DFT (PBEsol) gives intermetallic CoNiRu$_6$ (Cmmm, no. 65) a ρ$_{calc}$ of 11.44 g/cc, a mean distance to the closest neighbouring atom of 2.538 Å, a lattice parameter a of 2.696 Å, a unit-cell edge length b of 4.448 Å, a lattice constant c of 17.53 Å and a ⟨d⟩ from the Ru site to its 14 NNs of 2.765 Å.

r2SCAN meta-GGA predicts that amorphous Co65B30Fe5 (remark: a learned potential made the glass) has a density d of 8.02 g/cc.

Measurements on TaCo3 (Pm-3m) find a density of 12.25 g/cm³ (α, Cu3Au type, X-ray density, metastable phase, X-ray diffraction). r2SCAN meta-GGA predicts that L12 TaCo$_3$ has a ρ$_{calc}$ of 12.56 g/cc, an E$_{coh}$ of 5.57 eV per atom and a Fermi-level density of states of 0.67 per eV per atom.

r2SCAN meta-GGA predicts that scandium molybdenum carbide (Sc$_2$Mo$_2$C$_3$) (C2/m, no. 12) has a ρ$_{calc}$ of 5.79 g/cc, an E$_{coh}$ of 6.55 eV per atom and a Fermi-level density of states of 0.323 per eV per atom.

r2SCAN meta-GGA predicts that W2MnB2 (Cmmm) has a ρ$_{calc}$ of 13.66 g/cc, an energy relative to the most stable decomposition products of 80 meV per atom, an E$_{coh}$ of 6.66 eV per atom and a Fermi-level density of states of 0.24 per eV per atom.

r2SCAN+rVV10 predicts that mercury beryllium oxide (HgBeO$_2$) (P4$_1$2$_1$2, no. 92) has a ρ$_{calc}$ of 9.17 g/cc, an energy relative to the most stable decomposition products of 137 meV per atom and an E$_{coh}$ of 4.18 eV per atom.

r2SCAN meta-GGA gives Mg$_2$ScN$_2$H (R3m, no. 160) a ρ$_{calc}$ of 2.93 g/cc, an energy relative to the most stable decomposition products of 57 meV per atom and an E$_{coh}$ of 4.39 eV per atom.

r2SCAN+rVV10 gives ordered Ga$_{0.25}$Al$_{0.75}$P (Cm, no. 8) a ρ$_{calc}$ of 2.80 g/cc, an energy relative to the most stable decomposition products of 9 meV per atom and an E$_{coh}$ of 4.22 eV per atom.

r2SCAN meta-GGA predicts that Ge3O5 (Pbca) has a ρ$_{calc}$ of 5.60 g/cc, an energy relative to the most stable decomposition products of 30 meV per atom and an E$_{coh}$ of 4.90 eV per atom.

r2SCAN meta-GGA predicts that YOsBeB (Pna21) has a ρ$_{calc}$ of 9.32 g/cc, an energy relative to the most stable decomposition products of -30 meV per atom and an E$_{coh}$ of 6.05 eV per atom.

r2SCAN meta-GGA predicts that intermetallic TaMoPt$_4$ (Pmmm, no. 47) has a ρ$_{calc}$ of 18.89 g/cc, a mean distance to the closest neighbouring atom of 2.764 Å, a lattice parameter a of 2.792 Å, a unit-cell edge length b of 3.954 Å, a lattice constant c of 8.419 Å and a ⟨d⟩ from the Ta site to its 12 NNs of 2.803 Å.

r2SCAN meta-GGA predicts that strontium nickel antimonide (SrNi$_{10}$Sb$_6$) (Pnma, no. 62) has a ρ$_{calc}$ of 8.03 g/cc, an energy relative to the most stable decomposition products of 55 meV per atom, an E$_{coh}$ of 3.97 eV per atom and a Fermi-level density of states of 0.40 per eV per atom.

r2SCAN meta-GGA gives Zn$_2$AlPTe$_2$ (Cmc2$_1$, no. 36) a ρ$_{calc}$ of 4.79 g/cc, an energy relative to the most stable decomposition products of 54 meV per atom and an E$_{coh}$ of 2.98 eV per atom.

r2SCAN meta-GGA predicts that lutetium oxide (Lu$_3$O$_4$) (C2/m, no. 12) has a ρ$_{calc}$ of 10.03 g/cc, an energy relative to the most stable decomposition products of 68 meV per atom and an E$_{coh}$ of 7.09 eV per atom.

r2SCAN+rVV10 gives non-crystalline As$_{13}$Ge$_{10}$Te$_{77}$ (remark: a learned potential made the glass) a density d of 5.49 g/cc.

r2SCAN+rVV10 gives yttrium cobalt iodide (Y$_3$CoI$_3$) (I4$_1$32, no. 214) (nonmagnetic calculation) a ρ$_{calc}$ of 5.57 g/cc, an E$_{coh}$ of 4.16 eV per atom and a Fermi-level density of states of 0.532 per eV per atom.

r2SCAN+rVV10 predicts that Al(OH)2Cl·2H2O (C2/c) has a ρ$_{calc}$ of 1.81 g/cc.

r2SCAN+rVV10 predicts that amorphous Hf52Lu35Al13 oxide (remark: a learned potential made the glass) has a volumetric mass density of 8.724 g/cc, a Young's modulus of 142.345 GPa, an average cation coordination of 6.027, a bond length averaged over all bonds of 2.119 Å and a ΔE$_{form}$ of -3.697 eV per atom.

Measurements on InN (P63mc) find a cohesive energy of 3.86 eV per atom (heats of formation). Measurements on InN (wurtzite, P63mc) find a density of 6810 kg/m³ (300 K). r2SCAN meta-GGA predicts that indium nitride (InN) (P6$_3$/mmc, no. 194) has a ρ$_{calc}$ of 7.23 g/cc and an E$_{coh}$ of 3.58 eV per atom.

r2SCAN meta-GGA gives intermetallic Y$_3$Ru$_2$Au (P4/mmm, no. 123) a ρ$_{calc}$ of 8.901 g/cc, a mean distance to the closest neighbouring atom of 2.952 Å, a lattice parameter a of 3.429 Å, a lattice constant c of 10.56 Å and a ⟨d⟩ from the Au site to its 14 NNs of 3.259 Å.

r2SCAN+rVV10 gives non-crystalline Al$_{0.62}$Y$_{0.38}$O$_{1.5}$ (remark: a learned potential made the glass) a density d of 4.03 g/cc.

r2SCAN meta-GGA predicts that Cs2TeO4 (I4/mmm) has a ρ$_{calc}$ of 5.932 g/cc, a mean distance to the closest neighbouring atom of 2.209 Å, a lattice parameter a of 4.054 Å, a lattice constant c of 15.58 Å and a ⟨d⟩ from the Cs site to its 9 NNs of 3.109 Å.

vdW-DF3-opt2 gives rubidium lead iodide (RbPb$_2$I$_5$) (I4/mcm, no. 140) a ρ$_{calc}$ of 6.17 g/cc and an energy relative to the most stable decomposition products of 3 meV per atom.

r2SCAN meta-GGA gives NaAuIn3Pb (Cmcm) a ρ$_{calc}$ of 8.33 g/cc, an energy relative to the most stable decomposition products of 27 meV per atom, an E$_{coh}$ of 2.67 eV per atom and a Fermi-level density of states of 0.28 per eV per atom.